formula	space group	system	functional	remark	result
triclinic Ta<sub>9</sub>Te<sub>8</sub>	P1	-	r2SCAN	-	states at the Fermi level per eV per atom of its element (Ta 5d) 0.56; states at the Fermi level per eV per atom of its element (Te 5s) 0.008; states at the Fermi level per eV per atom of its element (Te 5p) 0.14
monoclinic BaMnFeF<sub>7</sub>	P2<sub>1</sub>/c	-	HSE06	-	calculated band gap 2.86 eV
AgIn3As2Se2	P-4m2	-	LDA	-	lowest optical phonon at the zone centre (negative if imaginary) 29.98 cm⁻¹
ZnGeP<sub>1.786</sub>As<sub>0.214</sub>	I-42d	randomly mixed alloy	r2SCAN	-	mixing energy 2.3 meV/atom; interaction parameter 0.048 eV per shared site; density 4.31 g/cm³; volume above Vegard's law 0.0 %
monoclinic K<sub>2</sub>Nd<sub>2</sub>PaSe<sub>6</sub>	C2/m	-	r2SCAN+rVV10	-	volume 32.8 Å³/atom
W	Pm-3n	dilute Ba solute	r2SCAN	it replaces W	heat of solution from its element 8.14 eV; change of volume 9.3 Å³ per solute atom
orthorhombic Nb<sub>3</sub>Cu<sub>2</sub>Pb<sub>2</sub>	Cmmm	-	r2SCAN	-	magnetic moment 0.00 μB/atom
orthorhombic Ag<sub>2</sub>CuMg	Pmm2	-	r2SCAN	-	calculated band gap 0.00 eV
cubic Po<sub>3</sub>TeO<sub>8</sub>	Ia-3	-	HSE06	-	magnetic moment 0.00 μB/atom
triclinic Y<sub>5</sub>V<sub>2</sub>O<sub>12</sub>	P-1	-	r2SCAN+U	-	largest atomic moment 0.40 μB; magnetisation 0.00 T; lead of parallel spins over the best other order -4 meV per magnetic atom
tetragonal Sr<sub>5</sub>Rh<sub>2</sub>Sb	I4/mcm	-	r2SCAN	-	site moments (Sb) 0.04 μB
tetragonal Tl<sub>2</sub>ZrBr<sub>5</sub>F	I4mm	-	r2SCAN+rVV10	-	calculated least direct gap 2.70 eV; calculated band gap with spin-orbit coupling 2.57 eV
monoclinic NaNiCo<sub>3</sub>O<sub>8</sub>	C2/m	-	r2SCAN+U	-	hole mass (along a) 2.3 m_e; hole mass (along b) 3.6 m_e; hole mass (normal to the ab plane) 28 m_e
monoclinic TlCeW<sub>2</sub>O<sub>8</sub>	C2/c	-	r2SCAN+U	-	formation energy -2.52 eV/atom
tetragonal Zn<sub>3</sub>WN<sub>4</sub>	I-42m	(100) in-plane biaxial strain of -1%	HSE06	-	calculated smallest direct gap 3.461 eV
cubic Sc<sub>6</sub>Os<sub>7</sub>Al<sub>16</sub>	Fm-3m	-	r2SCAN	-	volume 16.2 Å³/atom